Computed values

crystal & symmetry & functional & mean distance from the Sb site to its first shell of neighbours [Å] \\
\hline
CsSbH & C2/m, no. 12 & r2SCAN meta-GGA & 1.749 \\